crystal, symmetry, method, remark, total magnetic moment per formula unit [μB]
Fe2CaSrO4, "I4/mmm, no. 139", PBEsol, other calculations of this phase find no net moment, 5.72
AlGaZn, "Cmcm, no. 63", r²SCAN, -, 0.00
Mo13PdS26, "R3, no. 146", HSE06+D3, -, 0.00
cementite-type Co3C, -, r²SCAN, -, 3.93
AlNi3, "P-6m2, no. 187", PBEsol, -, 0.32
Rb2SeS4, "C2, no. 5", HSE06+D3, -, 0.00
RuMn2MgC, "P4/mmm, no. 123", r²SCAN, -, 0.00
TiZrNiCoO6, "R3, no. 146", LDA, another spin order may be lower, 5.0
CoCrV2, "P4/mmm, no. 123", r²SCAN, -, 1.09
K2Mn2Se3O9, "R3m, no. 160", r2SCAN+U, -, 0.00
Fe2PtAu, P4/mmm, LDA, -, 6.12
Cs2LiTaO4, Pm-3n, PBE0, -, 0.00